Simulation summary

Q: What does r2SCAN+rVV10 give for RuAs3O7 (Cmcm)?
A: The unit cell volume is 550.4 Å³ and the number of atoms in the cell is 44.

Task: estimate the DFT-LDA result for TiPd2 (Immm).
Answer: unit cell volume 86.59 Å³ and number of formula units Z 2

Task: estimate the DFT (PBEsol) result for Zr32BC24N7 (P4/mmm).
Answer: unit cell volume (Z = 1) 804.5 Å³ and volume per atom 12.57 Å³

Q: What does r2SCAN meta-GGA give for LiCuFeSnS4 (Pc)?
A: The unit cell volume (16 atoms) is 329.6 Å³.

Task: estimate the r2SCAN meta-GGA result for Al3BS6 (P1).
Answer: unit cell volume 193.6 Å³ and number of atoms in the cell 10

Task: estimate the DFT (PBE) result for Cu2O (Pn-3m).
Answer: unit cell volume 79.15 Å³, number of formula units Z 2 and volume per atom 13.19 Å³

Q: What does r2SCAN meta-GGA give for Rb3MgH5 (Immm)?
A: The unit cell volume (18 atoms) is 348.1 Å³ and the volume per atom is 19.34 Å³.

Task: estimate the DFT (PBEsol) result for Li2Ba2SbBi (P-6m2).
Answer: unit cell volume (Z = 1) 188.4 Å³ and volume per atom 31.41 Å³

Task: estimate the r2SCAN meta-GGA result for Ti2GaN (R3m).
Answer: unit cell volume (hexagonal axes, 12 atoms) 154.9 Å³ and volume per atom 12.91 Å³

Task: estimate the r2SCAN meta-GGA result for CaMg3O4 (Pmmm).
Answer: unit cell volume 84.16 Å³ and number of formula units Z 1

Task: estimate the r2SCAN+rVV10 result for Pd5Mn (Cmmm).
Answer: unit cell volume (12 atoms) 176.1 Å³

Task: estimate the r2SCAN meta-GGA result for B3NO6 (P1).
Answer: unit cell volume 247.6 Å³, number of atoms in the cell 20 and volume per atom 12.38 Å³

Task: estimate the r2SCAN meta-GGA result for MnFe4As4 (I4/m).
Answer: unit cell volume (Z = 2) 266.9 Å³

Task: estimate the rev-vdW-DF2 result for AcHBr2 (P63/mmc).
Answer: unit cell volume 221.0 Å³ and number of formula units Z 2

Q: What does r2SCAN meta-GGA give for Rb2TcF6 (P-3m1)?
A: The unit cell volume (9 atoms) is 147.5 Å³ and the volume per atom is 16.39 Å³.

Task: estimate the DFT (PBEsol) result for VPd3 (P63/mmc).
Answer: unit cell volume (8 atoms) 112.5 Å³

Q: What does DFT (PBEsol) give for cesium potassium antimonide (CsK2Sb) (Fm-3m)?
A: The unit cell volume is 625.9 Å³ and the number of atoms in the cell is 16.

Q: What does r2SCAN+rVV10 give for ZrNiAl (P-62m)?
A: The unit cell volume is 141.6 Å³ and the number of formula units Z is 3.

Q: What does r2SCAN meta-GGA give for ordered Sc0.2In0.8N (Cm)?
A: The unit cell volume is 307.2 Å³ and the number of atoms in the cell is 20.

Task: estimate the r2SCAN meta-GGA result for NaCl-type calcium selenide.
Answer: unit cell volume 209.0 Å³ and number of atoms in the cell 8

Task: estimate the MACE-MPA-0+D3(BJ) (machine-learned potential) result for ZnGaAlO4 (Imma).
Answer: unit cell volume 282.8 Å³, number of atoms in the cell 28 and volume per atom 10.10 Å³

Task: estimate the r2SCAN meta-GGA result for Sr2Ru2O7 (Cmc21).
Answer: unit cell volume (Z = 4) 566.3 Å³

Q: What does r2SCAN meta-GGA give for InGa2BSb4 (Pm)?
A: The unit cell volume is 220.0 Å³ and the number of atoms in the cell is 8.

Task: estimate the r2SCAN+rVV10 result for AlIn2Ga2P5 (I-4m2).
Answer: unit cell volume 444.5 Å³ and number of formula units Z 2